Computed values

Formula, Symmetry, Case, Functional, Remark, Result
BaScF5, C2/c, holes, HSE06+SOC, "The holes are so heavy that they may hop rather than move in bands, which the calculation assumes", maximum S²σ/τ at room temperature 8.3 ×10¹⁰ W/(m K² s); maximum S²σ/τ at 600 K 9.0 ×10¹⁰ W/(m K² s); maximum S²σ/τ at 900 K 9.6 ×10¹⁰ W/(m K² s)
Cd2TeS, P3m1, -, r2SCAN+rVV10 and r2SCAN, -, elastic constant C11 69.7 GPa; elastic constant C12 41.8 GPa; elastic constant C13 36.2 GPa; elastic constant C33 82.2 GPa; elastic constant C44 11.1 GPa; elastic constant C14 -2.0 GPa
Mg2CdZnS4, P-42m, -, HSE06, doubtful: it includes the strain energy of another functional's geometry, alloy formation enthalpy from the P-43m parent compounds Mg3ZnS4 and Cd3ZnS4 0.153 meV atom⁻¹
La2N2S, C2/c, -, Boltzmann equation in r2SCAN, -, "off-diagonal fraction κOD/κL at room temperature (BTE, r2SCAN) 4.91 %; ratio of the largest to the smallest principal lattice thermal conductivity at room temperature calculated with r2SCAN 1.29; smallest principal value of the lattice thermal conductivity tensor at room temperature calculated with the r²SCAN functional 2.99 W/m·K; mean relative phonon linewidth at room temperature (r2SCAN) 2.3 %; κl,avg (300 K, phonon BTE, r2SCAN) 3.42 W/m·K"
ZrTiGe2O8, Immm, at 10 GPa, DD-r2SCANH, -, computed lowest direct bandgap 4.000 eV
Sc2V4Zn3N3, C2/c, -, r²SCAN, -, mean atoms-in-molecules (AIM) charge on Sc 1.62 e; mean atoms-in-molecules (AIM) charge on V 1.14 e; mean atoms-in-molecules (AIM) charge on Zn -0.81 e; mean atoms-in-molecules (AIM) charge on N -1.78 e
V2WSe4S2, P3m1, -, r2SCAN+rVV10, "has imaginary modes; may be too low, without LO-TO splitting", phonon cutoff frequency 422 cm^-1
CaFeOTe, P21/m, +2% biaxial strain in the (001) plane, PET-OMat-S (machine-learned potential), -, mean atomic volume 22 A^3/atom
Tl2SbBi, I-42d, -, PET-OMAD-S (machine-learned potential), without LO-TO splitting, highest optical phonon frequency at Γ 144 cm^-1
Pb2B2O5, P1, -, r²SCAN, signs depend on the cell's orientation, Pockels coefficient r41 -0.46 pm/V; Pockels coefficient r31 -0.44 pm/V; Pockels coefficient r33 0.42 pm/V; Pockels coefficient r13 -0.33 pm/V; Pockels coefficient r43 0.30 pm/V; Pockels coefficient r12 0.19 pm/V
Cs3(B12H12)At, R-3m, -, r²SCAN, -, hull distance 4 meV atom⁻¹; density ρ 3.05 g/cm³; formation energy per atom including spin-orbit coupling -0.499 eV/atom
FePtInO6, P42nm, -, r2SCAN+U, -, net magnetization 0.0 μB per atom
K2AlH4F, P4/mmm, -, r²SCAN, -, hole effective mass mh* in the (001) plane 0.90 m_0; hole effective mass along c 1.6 m_0
Rb2Cr2UO10, P-1, -, r²SCAN, -, modulus of rigidity 9.5 GPa; tensile modulus 24.3 GPa; Poisson's ratio σ 0.29; density ρ 4.14 g/cm³; bulk modulus B 15.9 GPa; universal anisotropy index (5G_V/GR + KV/KR − 6) 3.2
CaMn3SiGe3O12, R-3, -, r²SCAN, not the ground state, enthalpy of formation -2.1 eV/atom
Rb2KPaF8, I-4m2, -, r²SCAN, -, enthalpy of formation -3.6 eV/atom